First-principles data

DFT (r2SCAN) predicts that LaRuPF (space group P4/nmm) has a rigidity modulus of 68.7 GPa, an E of 175 GPa, a Poisson ratio of 0.28, a density ρ of 7.04 g/cm^3, an inverse volume compressibility of 128 GPa and a universal anisotropy index A^U of 0.52. DFT (r2SCAN) gives Ta6Mo (space group I4/mmm, #139) a rigidity modulus of 61.4 GPa, an E of 168 GPa, a Poisson ratio of 0.37, a density ρ of 15.9 g/cm^3, an inverse volume compressibility of 211 GPa and a universal anisotropy index A^U of 0.01. DFT (r2SCAN) predicts that AgAsOS (space group P21) has a rigidity modulus of 7.6 GPa, an E of 20.4 GPa, a Poisson ratio of 0.34, a density ρ of 4.63 g/cm^3, an inverse volume compressibility of 15.5 GPa and a universal anisotropy index A^U of 8.9. DFT (r2SCAN) gives MoPd4 (space group I4/m, #87) a rigidity modulus of 83.4 GPa, an E of 222 GPa, a Poisson ratio of 0.33, a density ρ of 11.7 g/cm^3, an inverse volume compressibility of 219 GPa and a universal anisotropy index A^U of 0.85. DFT (r2SCAN) gives Y4Rh4Ga (space group C2/m, #12) a rigidity modulus of 30.2 GPa, an E of 82.8 GPa, a Poisson ratio of 0.37, a density ρ of 7.48 g/cm^3, an inverse volume compressibility of 107 GPa and a universal anisotropy index A^U of 0.47. r2SCAN+rVV10 predicts that C4H10I3NOPb (space group P212121, #19) has a rigidity modulus of 5.0 GPa, an E of 13.3 GPa, a Poisson ratio of 0.32, a density ρ of 3.87 g/cm^3, an inverse volume compressibility of 12.3 GPa and a universal anisotropy index A^U of 2.6. Experimentally, Mg2Ga (P-62c) has a density of 3.25 g/cm³ (single crystal, X-ray density). DFT (r2SCAN) predicts that Mg2Ga (space group P-62m, #189) has a rigidity modulus of 25.3 GPa, an E of 65.2 GPa, a Poisson ratio of 0.29, a density ρ of 3.32 g/cm^3, an inverse volume compressibility of 49.7 GPa and a universal anisotropy index A^U of 0.80. DFT (r2SCAN) gives orthorhombic ZnSiN2 (space group Pna21) a rigidity modulus of 127 GPa and an E of 318 GPa. DFT (r2SCAN) predicts that Zn3InGaO6 (space group Cm, #8) has a rigidity modulus of 52.2 GPa, an E of 141 GPa, a Poisson ratio of 0.36, a density ρ of 6.11 g/cm^3, an inverse volume compressibility of 162 GPa and a universal anisotropy index A^U of 0.05. r2SCAN+rVV10 predicts that Ba2MnInSe5 (space group Cmc21, #36) has a rigidity modulus of 12.7 GPa, an E of 34.5 GPa, a Poisson ratio of 0.36, a density ρ of 5.47 g/cm^3, an inverse volume compressibility of 39.9 GPa and a universal anisotropy index A^U of 2.2. DFT (r2SCAN) gives ordered ScHf0.75Ti0.25N2 (space group R-3m, #166) a rigidity modulus of 186 GPa, an E of 445 GPa, a Poisson ratio of 0.20, a density ρ of 8.11 g/cm^3, an inverse volume compressibility of 244 GPa and a universal anisotropy index A^U of 0.01. DFT (r2SCAN) gives BaTa2O6 (space group P-31m) a rigidity modulus of 39 GPa and an E of 104 GPa. When Cu2MnSnS4 (I-42m) is measured, the density is 4.38 g/cm³ (tetragonal). DFT (r2SCAN) gives stannite Cu2MnSnS4 (space group I-42m, #121) a rigidity modulus of 25.6 GPa, an E of 68.8 GPa, a Poisson ratio of 0.34, a density ρ of 4.38 g/cm^3, an inverse volume compressibility of 72.4 GPa and a universal anisotropy index A^U of 0.97. r2SCAN+U gives CaVF4 (space group I41md, #109) a rigidity modulus of 24.4 GPa, an E of 67.0 GPa, a Poisson ratio of 0.37, a density ρ of 3.28 g/cm^3, an inverse volume compressibility of 85.4 GPa and a universal anisotropy index A^U of 7.2. r2SCAN+rVV10 gives Cs6SrBr8 (space group R-3, #148) a rigidity modulus of 4.8 GPa, an E of 13.1 GPa, a Poisson ratio of 0.36, a density ρ of 3.91 g/cm^3, an inverse volume compressibility of 15.1 GPa and a universal anisotropy index A^U of 4.6. DFT (r2SCAN) gives Sr2AuIn2 (space group C2/m, #12) a rigidity modulus of 15.3 GPa, an E of 41.0 GPa, a Poisson ratio of 0.34, a density ρ of 6.60 g/cm^3, an inverse volume compressibility of 41.1 GPa and a universal anisotropy index A^U of 0.74. DFT (r2SCAN) predicts that PdAlSi (space group F-43m) has a rigidity modulus of 33.6 GPa, an E of 93.3 GPa, a Poisson ratio of 0.39, a density ρ of 5.53 g/cm^3, an inverse volume compressibility of 141 GPa and a universal anisotropy index A^U of 0.66. DFT (r2SCAN) gives Mn2Al (space group I4/mmm) a rigidity modulus of 76 GPa and an E of 177 GPa. DFT (r2SCAN) predicts that CaRhN (space group P42/mmc, #131) has a rigidity modulus of 53.3 GPa, an E of 137 GPa, a Poisson ratio of 0.29, a density ρ of 5.39 g/cm^3, an inverse volume compressibility of 81.9 GPa and a universal anisotropy index A^U of 3.2. r2SCAN+rVV10 predicts that KC6O3NH2Cl2 (space group P-1) has a rigidity modulus of 5.3 GPa, an E of 14.0 GPa, a Poisson ratio of 0.31, a density ρ of 2.00 g/cm^3, an inverse volume compressibility of 9.1 GPa and a universal anisotropy index A^U of 8.1. DFT (r2SCAN) predicts that Sr3WO6 (space group P21/c) has a rigidity modulus of 54 GPa and an E of 140 GPa. r2SCAN+rVV10 predicts that C4H12F6N10Si (space group P-1, #2) has a rigidity modulus of 11.5 GPa, an E of 30.5 GPa, a Poisson ratio of 0.33, a density ρ of 1.99 g/cm^3, an inverse volume compressibility of 24.2 GPa and a universal anisotropy index A^U of 4.3. r2SCAN+rVV10 predicts that Nb7Se12 (space group C2/m, #12) has a rigidity modulus of 30.2 GPa, an E of 77.2 GPa, a Poisson ratio of 0.28, a density ρ of 6.53 g/cm^3, an inverse volume compressibility of 54.4 GPa and a universal anisotropy index A^U of 3.6. DFT (r2SCAN) predicts that In2TeO6 (space group Pnnm, #58) has a rigidity modulus of 50.9 GPa, an E of 134 GPa, a Poisson ratio of 0.32, a density ρ of 6.27 g/cm^3, an inverse volume compressibility of 108 GPa and a universal anisotropy index A^U of 1.1. DFT (r2SCAN) predicts that ZrPdPtAu (space group I-4m2, #119) has a rigidity modulus of 77.0 GPa, an E of 204 GPa, a Poisson ratio of 0.33, a density ρ of 14.6 g/cm^3, an inverse volume compressibility of 195 GPa and a universal anisotropy index A^U of 0.45. DFT (r2SCAN) gives Hf2TiCu (space group P4/mmm, #123) a rigidity modulus of 51.1 GPa, an E of 134 GPa, a Poisson ratio of 0.31, a density ρ of 10.7 g/cm^3, an inverse volume compressibility of 121 GPa and a universal anisotropy index A^U of 0.44. DFT (r2SCAN) gives Co2CrAl (space group Fm-3m) a rigidity modulus of 116 GPa, an E of 295 GPa, a Poisson ratio of 0.27, a density ρ of 7.19 g/cm^3, an inverse volume compressibility of 216 GPa and a universal anisotropy index A^U of 1.2. DFT (r2SCAN) predicts that K4Nb15O24 (space group C2/m, #12) has a rigidity modulus of 88 GPa and an E of 225 GPa. r2SCAN+rVV10 gives Pd2TeSe6 (space group P-31m, #162) a rigidity modulus of 25.6 GPa, an E of 67.8 GPa, a Poisson ratio of 0.32, a density ρ of 7.00 g/cm^3, an inverse volume compressibility of 58.7 GPa and a universal anisotropy index A^U of 2.5. DFT (r2SCAN) gives Mg7Si8O22(O2) (space group C2/m, #12) a rigidity modulus of 49 GPa and an E of 125 GPa. DFT (r2SCAN) predicts that HfNiPtZn (space group I-4m2) has a rigidity modulus of 52.9 GPa, an E of 145 GPa, a Poisson ratio of 0.37, a density ρ of 13.9 g/cm^3, an inverse volume compressibility of 182 GPa and a universal anisotropy index A^U of 2.9. DFT (r2SCAN) predicts that BaAg2Zn3 (space group Cmcm, #63) has a rigidity modulus of 16 GPa and an E of 44 GPa.